Within DFT (r2SCAN), OsAl2 (I4/mmm) is found to have a heat of formation of -0.64 eV per atom. Within rSCAN, Hf4C3S (Cmmm) (remark: doubtful: it includes the strain energy of another functional's geometry) is found to have a heat of formation of -1.25 eV per atom. Mg4Ag5In (P4/mmm) was studied in DFT (r2SCAN), where its heat of formation equals -0.18 eV per atom. Within r2SCAN+U, AgCrF4 (P2_1/c) is found to have a heat of formation of -2.43 eV per atom. Zr3Pd4Sb4 (Pm) was studied in DFT (r2SCAN), where its heat of formation equals -0.76 eV per atom. Hf3Zr2Ni2 (C2/m) was studied in DFT (r2SCAN), where its heat of formation equals -0.27 eV per atom. Within DFT (r2SCAN), NiAu4Zn3 (P4/mmm) is found to have a heat of formation of -0.14 eV per atom. Within r2SCAN+SOC, NbAuPd (Cmme) (remark: doubtful: it includes the strain energy of another functional's geometry) is found to have a heat of formation of -0.17 eV per atom. Sr2NiPt3Sb4 (P-4m2) was studied in DFT (r2SCAN), where its heat of formation equals -0.77 eV per atom. NiPd (Cmcm) was studied in DFT (r2SCAN), where its heat of formation equals 0.07 eV per atom. Within N12, Pb2Sn2SeS3 (Cmmm) is found to have a heat of formation of -0.40 eV per atom. Cs2RhClBr5 (I4mm) was studied in PET-OMat-S (machine-learned potential), where its heat of formation equals -1.21 eV per atom. LiAl2TaW2N6 (Cmc2_1) was studied in DFT (r2SCAN), where its heat of formation equals -1.01 eV per atom. Within MACE-MPA-0 (machine-learned potential), Pt3Au (Pm-3m) is found to have a heat of formation of 0.07 eV per atom. Within DFT (r2SCAN), Y5Co2 (C2/c) is found to have a heat of formation of -0.03 eV per atom. Within DFT (r2SCAN), UPb (I4_1/amd) is found to have a heat of formation of -0.06 eV per atom. When UPb (phase not stated) is measured, the formation enthalpy is -37.6 kJ/mol, or -0.195 eV/atom (298 K).